Compound, Space group, Case, Functional, Remark, Result
amorphous aluminum hafnium oxynitride (Al₀.₇₁Hf₀.₂₉O₁.₅₀₁N₀.₀₉₆), -, -, r2SCAN with HSE06's shift, a learned potential made the glass, calculated Tauc gap 5.397 eV; refractive index at 633 nm 1.857
triclinic In₂AlGa₃Se₆, P1, P1 order, GW (G0W0@PBEsol), -, calculated E_gap 1.59 eV
trigonal SrPdTeO₆, P312, -, r²SCAN, -, first moment of the normalized strontium partial phonon density of states 129 cm⁻¹; first moment of the normalized palladium partial phonon density of states 270 cm⁻¹; first moment of the normalized tellurium partial phonon density of states 250 cm⁻¹; first moment of the normalized oxygen partial phonon density of states 465 cm⁻¹
tetragonal Ba₂SrRuO₆, I4/m, at 300 K, r²SCAN, -, median phonon mean free path for heat conduction 1.3 nm; median heat-carrier speed 1.9 km/s; median phonon lifetime (heat-carrying modes) 0.80 ps
monoclinic Cu₆Si₂O₇, P2/c, -, SevenNet-0 (machine-learned potential), -, formation energy per atom -1.23 eV per atom
YAgZn10, Pmmm, -, r²SCAN, -, "CIE 1976 lightness 83; CIELAB a* (+ red, − green) -2; b* (CIELAB color) -2; C* 2"
trigonal MgSnTeO₆, P3̄1c, at 300 K, r²SCAN, -, median speed of heat-carrying phonons along the highest-κ direction 2.8 km/s; median lifetime of heat-carrying phonons along the direction of highest thermal conductivity 11 ps
tetragonal URuSb₂, P4/nmm, -, r²SCAN, -, calculated E_gap 0.00 eV
monoclinic CeWO₄Cl, Pc, -, GGA-PBE, -, site-resolved spin magnetic moment of Ce 0.88 μ_B
KYHP3O10, P-1, -, r2SCAN+SOC, -, r2SCAN E_g w/ SOC 6.36 eV
tetragonal Ta₂CrRh, P4/mmm, -, r²SCAN, -, B_0 246 GPa
tetragonal HfCo₂P₂, I4/mmm, -, r2SCAN+SOC, -, Co orbital moment for magnetization along the c axis 0.029 μ_B